NiSiO3 [C2/c]; r2SCAN+U; first-neighbor distance r(Si–O) 1.60 Å; first-neighbor distance r(Ni–O) 2.02 Å
Sn$_5$Sb$_4$Se [I4/mmm, tetragonal]; r2SCAN+rVV10; density of states at the Fermi energy including spin-orbit interaction 0.38 per eV per atom
KSmP$_4$O$_{12}$ [C2/c, monoclinic]; r2SCAN meta-GGA; elastic constant C$_{44}$ 30.3 GPa; elastic constant C$_{55}$ 30.5 GPa; elastic constant C$_{66}$ 25.6 GPa; elastic constant C$_{15}$ -2.3 GPa; elastic constant C$_{25}$ 4.1 GPa; elastic constant C$_{35}$ -0.9 GPa
Cu$_2$CdSnSe$_3$S [Cm, monoclinic], electrons; HSE06 + SOC; Seebeck coefficient (1e+18 cm⁻³ doping, 300 K) -212 uV/K; Seebeck coefficient (1e+19 cm⁻³ doping, 300 K) -71 uV/K; Seebeck coefficient (1e+20 cm⁻³ doping, 300 K) -23 uV/K
Y$_3$Zn$_7$Ga$_4$ [C2/m, monoclinic]; r2SCAN meta-GGA; perceptual lightness L* 81; redness (a*) 1; yellowness (b*) 2; C* (CIELAB color) 2
RbCeMnO$_4$ [Imma, orthorhombic]; r2SCAN+U; total magnetic moment per atom 0.57 μB per atom
cinnabar-type HgSe [P3221]; HSE06 + SOC; S$_{undoped}$(900 K) with DOS scattering -800 uV/K
Pb$_2$O$_3$ [P2$_1$/c, monoclinic]; r2SCAN meta-GGA; calculated direct band gap 1.53 eV; calculated fundamental gap including spin–orbit effects 1.39 eV
SrNi$_5$B$_2$ [Immm, orthorhombic]; r2SCAN meta-GGA; unscreened Drude plasma energy 3.79 eV; unscreened plasma energy (minimum over polarisation directions) 2.87 eV; lowest volume plasmon energy E$_p$ 13.38 eV; −ε$_1$/ε$_2$ at 633 nm 0.27; α$_s$ (opaque sample) 40 %; luminous transmittance T$_{lum}$ for a 10 nm thin film 23 %
Hf2N2Po [C2/c]; r2SCAN meta-GGA; cell volume per atom 19.2 A^3/atom
BaMoO$_3$ [C222$_1$, orthorhombic]; r2SCAN+U; elastic constant C$_{44}$ 45.2 GPa; elastic constant C$_{55}$ 40.1 GPa; elastic constant C$_{66}$ 57.8 GPa
Mn6O11F [Amm2]; HSE06 hybrid DFT; magnitude of the largest Mn magnetic moment within atomic spheres 3.15 μ_B; magnitude of the largest O magnetic moment within atomic spheres 0.10 μ_B
K$_2$TeSe$_4$ [C2/m, monoclinic]; r2SCAN+rVV10; formation energy relative to the convex hull 0.0 meV atom⁻¹; atomization energy per atom 2.90 eV atom⁻¹; mass per unit volume 4.18 g cm⁻³; DFT+SOC formation energy -0.736 eV atom⁻¹
Pd$_6$ScO$_8$ [Fm-3m, cubic]; r2SCAN meta-GGA; interband part of Im ε(ω) at a photon energy of 3 eV 8.4; interband part of Im ε(ω) at a photon energy of 5 eV 5.2
TaPt$_2$Se$_3$Te$_3$ [Cm, monoclinic], at 4 GPa; r2SCAN+rVV10; a-axis length 18.83 Å; b lattice parameter 3.735 Å; c-axis length 5.822 Å; mass per unit volume 9.664 g cm⁻³; nearest-neighbor distance averaged over all atoms 2.556 Å
In$_4$Se$_3$S [P6$_3$mc, hexagonal]; r2SCAN+rVV10; electron DOS effective mass 0.14 mₑ; effective conduction band density of states (300 K) 1.3e+18 per cm³; energy offset of the second conduction band from the first 0.33 eV; effective hole mass 0.35 mₑ; m*$_{DOS}$,h 0.80 mₑ; N$_v$ at 300 K 1.8e+19 per cm³